DFT results

RuNiSi2 (P4/mmm) was studied in r2SCAN, where its conventional cell volume (Z = 1) equals 46.73 Å³.